Calculated properties

crystal  symmetry  method  result
AlSr₂BaO₄F  I4/mcm, #140  PBEsol  volume of the conventional unit cell 523.0 Å³; number of formula units Z 4; volume per atom 14.53 Å³
LaZn3Ge  I4mm  BEEF-vdW  volume of the conventional unit cell 201.5 Å³; number of atoms in the cell 10; volume per atom 20.15 Å³
PaSbO5  C2/c  r2SCAN  volume of the conventional unit cell (28 atoms) 396.8 Å³
Ag4Ti2SeSTe4  Cm  PBEsol  volume of the conventional unit cell 645.0 Å³; number of formula units Z 2; volume per atom 26.88 Å³
C₁₈H₁₀Cl₂O₂S₂  P1̄, #2  HSE06+D3(BJ)  volume of the conventional unit cell 378.9 Å³; number of atoms in the cell 34
maricite-type sodium cobalt phosphate  -  r²SCAN+rVV10  volume of the conventional unit cell 296.2 Å³; number of atoms in the cell 28; volume per atom 10.58 Å³
ScAs₃Se₆  Cm, #8  r²SCAN+rVV10  volume of the conventional unit cell (20 atoms) 488.0 Å³
Ruddlesden–Popper Ti₃La₂K₂O₁₀  -  r²SCAN+rVV10  volume of the conventional unit cell (34 atoms) 442.7 Å³; volume per atom 13.02 Å³
rocksalt vanadium monocarbide  Fm3̄m, #225  AM05  volume of the conventional unit cell (Z = 4) 69.53 Å³
ZrP₂O₆F₂  P3̄m1, #164  r²SCAN+rVV10  volume of the conventional unit cell 147.3 Å³; number of formula units Z 1
vanadium sesquisulfide (V₂S₃)  R3̄c, #167  HSE06  volume of the conventional unit cell (hexagonal axes) 450.0 Å³; number of formula units Z 6
PdNiSn  P4/nmm  LDA  volume of the conventional unit cell (Z = 2) 91.32 Å³; volume per atom 15.22 Å³
TaWIr2  P4/mmm  r2SCAN  volume of the conventional unit cell (Z = 1) 61.32 Å³
CuAsS₄  C2/m, #12  rev-vdW-DF2  volume of the conventional unit cell 220.8 Å³; number of formula units Z 2
GaSc₃  P6₃/mmc, #194  r²SCAN+SOC  volume of the conventional unit cell (8 atoms) 168.0 Å³
InGaAsSb  P4mm  optPBE-vdW  volume of the conventional unit cell (4 atoms) 110.2 Å³